Calculated properties

When Ni₄GdB(0001) surface [#191] (GdNi₂ termination above 3 Ni and, on the other side, 3 Ni termination above GdB₂) is calculated with r²SCAN, the surface energy γ̄ (mean of top and bottom surfaces) is 1.98 J/m^2 and the average of the principal surface stresses (mean of both faces, tension positive) is 1.4 N/m.

We ran r²SCAN on ZnRu₄Ti₃(01-12) surface [#166] (TiZn termination above 2 Ru and, on the other side, 2 Ru termination above 2 Ti) and found that its surface energy γ̄ (mean of top and bottom surfaces) is 2.91 J/m^2 and its average of the principal surface stresses (mean of both faces, tension positive) is 2.5 N/m.

When GaCuTeSe(110) surface [#9] (Cu termination above Te and, on the other side, Te termination above Ga) is calculated with r2SCAN+rVV10, the surface energy γ̄ (mean of top and bottom surfaces) is 0.58 J/m^2 and the average of the principal surface stresses (mean of both faces, tension positive) is 0.5 N/m.

When Ga₄Mn(110) surface [#229] (2 Ga termination above MnGa₂ and, on the other side, MnGa₂ termination above 2 Ga) is calculated with r²SCAN, the surface energy γ̄ (mean of top and bottom surfaces) is 1.34 J/m^2 and the average of the principal surface stresses (mean of both faces, tension positive) is -0.1 N/m.

When CoMnLaGe₂(101) surface [#119] (Mn termination above Ge and, on the other side, La termination above Co) is calculated with r²SCAN, the surface energy γ̄ (mean of top and bottom surfaces) is 1.45 J/m^2 and the average of the principal surface stresses (mean of both faces, tension positive) is 0.6 N/m.

We ran r²SCAN on V₆CuO₁₅(001) surface [#2] (Cu termination above 2 O and, on the other side, 2 V termination above O, O, O, O, O, O, O, O, 2 V, Cu, 2 O, 2 O, 2 O, 2 V and V₂O₂) and found that its surface energy γ̄ (mean of top and bottom surfaces) is 0.78 J/m^2 and its average of the principal surface stresses (mean of both faces, tension positive) is 0.2 N/m.

When Cr₈Mn₃AgS₁₆(10-11) surface [#160] (a half-occupied layer of S termination above S and, on the other side, a half-occupied layer of S termination above Cr) is calculated with r²SCAN, the surface energy γ̄ (mean of top and bottom surfaces) is 0.85 J/m^2 and the average of the principal surface stresses (mean of both faces, tension positive) is 0.5 N/m.

When the (100) surface of Nb5Cu4Si4 [I4/m] (ending in Nb over Si and, on the other side, ending in Si over Cu) is calculated with r²SCAN, the surface energy γ̄ (mean of top and bottom surfaces) is 2.69 J/m^2 and the average of the principal surface stresses (mean of both faces, tension positive) is 1.7 N/m.

When the (121) surface of Li4NbO4 [I4/m] (ending in Li over 2 O and, on the other side, ending in 2 O over Li2Nb) is calculated with r²SCAN, the surface energy γ̄ (mean of top and bottom surfaces) is 0.91 J/m^2 and the average of the principal surface stresses (mean of both faces, tension positive) is 0.0 N/m.

When AlFe₂Si(100) surface [#221] (Al₃Si termination above 4 Fe and, on the other side, 4 Fe termination above AlSi₃) is calculated with r²SCAN, the surface energy γ̄ (mean of top and bottom surfaces) is 2.24 J/m^2 and the average of the principal surface stresses (mean of both faces, tension positive) is 1.5 N/m.

We ran r²SCAN on Ni₁₉Ge₁₂(001) surface [#5] (3 Ni termination above Ni₂Ge₃, 3 Ni and NiGe₃ and, on the other side, Ni₂Ge₃ termination above 3 Ni, Ni₂Ge₃, 3 Ni and NiGe₃) and found that its surface energy γ̄ (mean of top and bottom surfaces) is 1.77 J/m^2 and its average of the principal surface stresses (mean of both faces, tension positive) is 1.2 N/m.

We ran r2SCAN+rVV10 on the (0001) surface of GeSb4Se4 [P-3m1] (ending in Sb over Sb and, on the other side, ending in Se over Sb) and found that its surface energy γ̄ (mean of top and bottom surfaces) is 0.18 J/m^2, its energy per unit area to cleave the crystal is 22.5 meV Å⁻² and its average of the principal surface stresses (mean of both faces, tension positive) is 0.6 N/m.

We ran r²SCAN on Cr₄ZnCuSe₈(110) surface [#216] (CuZnCr₂Se₄ termination above 2 Se and, on the other side, 2 Se termination above 2 Cr) and found that its surface energy γ̄ (mean of top and bottom surfaces) is 0.80 J/m^2 and its average of the principal surface stresses (mean of both faces, tension positive) is 0.4 N/m.

We ran r²SCAN on Ga₃Ti₂(110) surface [#83] (a half-occupied layer of Ga termination above Ti and, on the other side, a half-occupied layer of Ga termination above TiGa) and found that its surface energy γ̄ (mean of top and bottom surfaces) is 1.71 J/m^2 and its average of the principal surface stresses (mean of both faces, tension positive) is 1.7 N/m.

We ran r²SCAN on the (001) surface of NbGa2Al [I-4m2] (ending in NbGa over GaAl and, on the other side, ending in GaAl over NbGa) and found that its surface energy γ̄ (mean of top and bottom surfaces) is 1.76 J/m^2 and its average of the principal surface stresses (mean of both faces, tension positive) is 2.7 N/m.

We ran r²SCAN on Zn₃TiZr₂(001) surface [#123] (Zr termination above Zn and, on the other side, Zn termination above Ti) and found that its surface energy γ̄ (mean of top and bottom surfaces) is 2.08 J/m^2 and its average of the principal surface stresses (mean of both faces, tension positive) is 3.2 N/m.